{"compound": "sulvanite-type copper niobium selenide", "method": "r2SCAN", "remark": "without LO-TO splitting", "highest zone-center phonon [cm-1]": 316}
{"compound": "K2Pt(111)/hexagonal MoTe2(0001), lattice match 2", "method": "r²SCAN+rVV10", "work of separation [J/m²]": 0.309, "shortest distance across [Å]": 3.37, "interface dipole [eV]": -1.29}
{"compound": "Sr2ScGaO5", "space_group": "Ima2", "system": "Sr on Sc's site", "method": "r²SCAN with HSE06 band edges", "remark": "further charges may be stable", "emission width at 300 K (electron capture at charge 0) [eV]": 0.76}
{"compound": "quartz (silica)", "space_group": "P3221, no. 154", "system": "C_O–F_O pair", "method": "r2SCAN", "remark": "C_O–F_O(+1) has rearranged away from the named sites", "binding energy (positive if they attract) (C_O(0) + F_O(+1) → C_O–F_O(+1)) [eV]": 0.57}
{"compound": "ScFeNiP2", "space_group": "I-4m2", "method": "r2SCAN", "electrons per atom (filled shells, P 3p)": 3.8, "band centre from the Fermi level (filled shells, P 3p) [eV]": -5.59}
{"compound": "HfZr5N5", "space_group": "C2/m, no. 12", "system": "temperature: 1600", "method": "PET-MAD, by classical dynamics at 300 K", "linear thermal expansion at 300 K in dynamics under a universal potential [10⁻⁶/K]": 7.3}
{"compound": "Sr2Sc2(B2O5)(BO3)2", "space_group": "P-1, no. 2", "system": "neutral V_Sr center, μ_Sr at the Sr-rich limit", "method": "r2SCAN", "unrelaxed formation energy [eV]": 11.18, "change of net moment [μB]": 2}
{"compound": "Cu2MnSiSe4", "space_group": "I-42m, no. 121", "system": "-0.8% isotropic strain within the (001) plane", "method": "LDA", "theoretical band gap [eV]": 0.27}
{"compound": "Ag2F(10-10)/ZnSe(110) Schottky contact", "method": "r²SCAN+rVV10 with HSE06 band edges", "remark": "this method failed a lab check: a barrier's change between two metals on one substrate", "electron barrier [eV]": 1.43, "hole barrier [eV]": 0.916}
{"compound": "CuCrTaO6", "space_group": "P42nm, no. 102", "method": "r2SCAN", "Curie temperature [K]": 395, "mean field temperature [K]": 582, "Curie Weiss temperature [K]": -588, "magnon bandwidth [meV]": 211}
{"compound": "Tl5Cl2Br3", "space_group": "C2/m", "method": "PBEsol", "shear modulus (Hill average) [GPa]": 7.37, "Young's modulus (Hill average) [GPa]": 19.85, "Poisson's ratio (Hill average)": 0.347, "longitudinal speed of sound in a polycrystal [km/s]": 2.191, "transverse speed of sound in a polycrystal [km/s]": 1.060, "elastic Debye temperature [K]": 109.8}
{"compound": "Ti7MoN8", "space_group": "Fm-3m", "method": "r2SCAN", "states at the Fermi level [per eV per atom]": 0.40}
{"compound": "La3Au2In3", "space_group": "P-62m, no. 189", "method": "r2SCAN", "states at the Fermi level [per eV per atom]": 0.62}
{"compound": "Ti3Mn2Rh", "space_group": "P4/mmm, no. 123", "method": "r2SCAN", "elastic constant (C11) [GPa]": 299, "elastic constant (C12) [GPa]": 103, "elastic constant (C13) [GPa]": 81.2, "elastic constant (C33) [GPa]": 325, "elastic constant (C44) [GPa]": 43.8, "elastic constant (C66) [GPa]": 59.1}
{"compound": "SrAgScSe3", "space_group": "Pnma, no. 62", "method": "r2SCAN", "mean Bader charge (Ag) [e]": 0.13, "mean Bader charge (Sr) [e]": 1.53, "mean Bader charge (Sc) [e]": 1.81, "mean Bader charge (Se) [e]": -1.16}
{"compound": "Ni4TiGeO8", "space_group": "F-43m, no. 216", "system": "evaluated at temperature T = 600 K", "method": "r²SCAN+U", "frequency below which heat is carried in 100 nm grains (50%) [cm-1]": 107, "frequency below which heat is carried in 100 nm grains (90%) [cm-1]": 227}
{"compound": "RbEuPO4", "space_group": "Pnma, no. 62", "method": "r2SCAN", "shear modulus [GPa]": 25.7, "Young's modulus [GPa]": 67.8, "Poisson ratio": 0.32, "density [g/cm³]": 5.37, "hydrostatic bulk modulus [GPa]": 62.2, "universal anisotropy index": 1.1}
{"compound": "NaY3SiS7", "space_group": "P63, no. 173", "method": "r2SCAN", "elastic constant (C11) [GPa]": 120, "elastic constant (C12) [GPa]": 38.3, "elastic constant (C13) [GPa]": 55.6, "elastic constant (C33) [GPa]": 77.6, "elastic constant (C44) [GPa]": 45.6}
{"compound": "NaPt3O6", "space_group": "Cmmm", "method": "PBEsol", "formation energy [eV/atom]": -0.80}
{"compound": "SrCa2Zn2Si2(11-20) slab", "space_group": "R-3m, no. 166", "system": "10.4 Å thick film", "method": "r2SCAN", "work function [eV]": 3.30}
{"compound": "cubic inverse perovskite Ca3GeO", "system": "+3% isotropic strain within the (001) plane", "method": "PET-OMAD-S (machine-learned potential)", "energy relative to the unstrained cell [meV/atom]": 14.96, "mean in-plane stress, positive in tension [GPa]": 3.684}
{"compound": "V3Fe5", "space_group": "Cmmm, no. 65", "method": "r2SCAN", "remark": "metallic, and in good metals electrons carry most of the heat", "bulk over shear modulus": 1.45, "longitudinal sound speed [km/s]": 6.13, "transverse sound speed [km/s]": 3.67, "mean sound speed [km/s]": 4.06, "Debye temperature [K]": 524, "minimum lattice thermal conductivity [W/(m K)]": 1.4}
{"compound": "Ti2CoIrSb2", "space_group": "Pm, no. 6", "method": "r2SCAN", "energy above hull [meV/atom]": 19, "cohesive energy [eV/atom]": 5.16, "density [g/cm³]": 9.06, "formation energy with spin-orbit coupling [eV/atom]": -0.771}
{"compound": "ordered Hg0.5Cd0.5Te", "space_group": "Pmn21, no. 31", "method": "r²SCAN+rVV10 and r²SCAN", "remark": "signs depend on the cell's orientation", "piezoelectric stress coefficient (e15) [C/m²]": -0.07, "piezoelectric stress coefficient (e24) [C/m²]": -0.06, "piezoelectric stress coefficient (e31) [C/m²]": -0.12, "piezoelectric stress coefficient (e32) [C/m²]": -0.11, "piezoelectric stress coefficient (e33) [C/m²]": 0.09}
{"compound": "SrBiMn2O6", "space_group": "Cm, no. 8", "method": "r²SCAN+U", "field gradient Vzz (Sr) [×10²¹ V/m²]": -2.16, "field gradient's asymmetry (Sr)": 0.07, "quadrupole coupling size (Sr) [MHz]": 15.9, "highest NQR line (Sr) [MHz]": 2.65, "field gradient Vzz (Bi) [×10²¹ V/m²]": -22.0, "field gradient's asymmetry (Bi)": 0.30}
{"compound": "PdAuF6", "space_group": "P-1, no. 2", "method": "r²SCAN+rVV10", "energy above hull [meV/atom]": 49, "cohesive energy [eV/atom]": 2.98, "density [g/cm³]": 6.59, "formation energy with spin-orbit coupling [eV/atom]": -1.285}
{"compound": "Ca3Ni2Ge8", "space_group": "Cmmm, no. 65", "method": "r2SCAN", "width of hyperbolic range [eV]": 0.00, "mean interband ε2 from 800 to 2500 nm": 28}
{"compound": "1L-GaSe in contact with Td-MoTe2", "method": "r²SCAN+rVV10 with HSE06 band edges", "remark": "this method failed a lab check: a barrier's change between two contacts, against spectra", "electron barrier [eV]": 1.231, "hole barrier [eV]": 1.757}
{"compound": "VP4O12", "space_group": "C2/m", "method": "r²SCAN+U shifted to the HSE06 gap", "refractive index at 589 nm (along b)": 1.57, "refractive index at 589 nm (at 32° from c)": 1.58, "refractive index at 589 nm (at 19° from a)": 1.82}
{"compound": "LaPtSiN", "space_group": "P4/nmm, no. 129", "method": "r2SCAN", "states at the Fermi level [per eV per atom]": 0.37}
{"compound": "Zr2Mn2Co2SnPb", "space_group": "Pmn21, no. 31", "system": "(2,2) superlattice", "method": "PBEsol+DMFT", "remark": "doubtful: the cells may be in different spin or electronic states, so their differences needn't come from the stated change", "theoretical band gap [eV]": 0.00}
{"compound": "Ti6NbPt5", "space_group": "P2/m, no. 10", "method": "r2SCAN", "states at the Fermi level [per eV per atom]": 0.67}